* Ti3AlN(100)/TiN(100): r2SCAN+rVV10 interfacial work of separation 4.06 J/m^2, minimum distance across the interface d_min 2.01 angstrom, V_CPD 1.06 eV
* Pd2PtHf in Cmcm, (001) facet, 9.2 Å film: LDA electronic density of states near the Fermi level (within about 0.2 eV) 0.320 states/eV per atom
* Si(111) deposited on YF3(101): r2SCAN+rVV10 with HSE06 band edges valence band offset Ev(Si) − Ev(YF3) 7.14 eV, conduction band offset Ec(Si) − Ec(YF3) -2.06 eV
* lammerite-beta (Cu3(AsO4)2) in P21/c: r2SCAN+U E above hull 0.0 meV/atom, calculated density 5.02 g cm⁻³ [lab value: Cu3(AsO4)2 (lammerite, P21/c): density = 5.18 g/cm³]
* hexagonal AlPdY: r2SCAN plasma frequency 4.3 eV, root-mean-square Fermi velocity 0.45 ×10⁶ m/s, ħω_ln 13 meV, root-mean-square phonon energy ħω_2 weighted by electron–phonon coupling 17 meV, electron-phonon coupling constant λ times mean square phonon energy 150 meV², energy below which phonons contribute 50% of the EPC constant λ 14 meV
* Ga3Ir4NiLa2 in P-4m2: r2SCAN magnitude of CQ(Ni) 16.0 MHz, highest Ni NQR frequency 7.99 MHz
* TiCs2Ge3O9 in P6_3/m: r2SCAN G 45.8 GPa, elastic modulus 113 GPa, Poisson's ratio ν 0.24, calculated density 4.77 g cm⁻³, bulk modulus (K) 69.8 GPa, universal anisotropy index A^U 0.10
* InK6Te4Cl in P6_3mc: r2SCAN and r2SCAN+rVV10 (remark: signs depend on the cell's orientation) electronic contribution to the electro-optic coefficient r33 -3.38 pm/V, electronic contribution to the electro-optic coefficient r51 0.32 pm/V, electronic contribution to the electro-optic coefficient r13 0.33 pm/V